Computed values

cubic Mg₃Sc in Fm3̄m, no. 225
functional: anisotropic Eliashberg theory in PBEsol
T_c obtained by solving the anisotropic Eliashberg equations: 0.0 K

rhombohedral BiCa₂Cl in R3̄m, no. 166
functional: r²SCAN+rVV10
density: 4.46 g/cm³
signed distance to the hull of all other phases (positive above): 156 meV atom⁻¹
cohesive energy (E_coh): 3.68 eV per atom

monoclinic H₅IO₃ in P2₁, no. 4
functional: r²SCAN+D4
volume per atom: 12 Å³ per atom

monoclinic Al₂Mg₂Se₅ in Cc, no. 9
functional: r²SCAN+rVV10
density: 3.62 g/cm³
signed distance to the hull of all other phases (positive above): 38 meV atom⁻¹
cohesive energy (E_coh): 3.92 eV per atom

hexagonal La(OH)3 in P63/m
functional: r²SCAN+rVV10
density: 4.50 g/cm³
signed distance to the hull of all other phases (positive above): -58 meV atom⁻¹
cohesive energy (E_coh): 4.95 eV per atom
experiment: density 4.44 g/cm³

hexagonal SnCuEu in P6₃/mmc, no. 194
functional: r²SCAN+rVV10
G: 24 GPa
Young's modulus: 62 GPa

rhombohedral Ga₂TeSe in R3m, no. 160, two-dimensional crystal, N = 3 layers
functional: PET-MAD-S 1.6+D3(BJ) (machine-learned potential)
energy of cleavage: 0.3 J/m²

cubic Cu in Fm3̄m, no. 225, +1% [111] uniaxial strain
functional: GGA-PBE
ρλ figure of merit for basal-plane transport: 6.760 10⁻¹⁶ Ω m²
(ρλ)_c: 6.798 10⁻¹⁶ Ω m²
energy difference ΔE with respect to the unstrained lattice: 0.673 meV atom⁻¹
uniaxial normal stress (compression negative): 1.889 GPa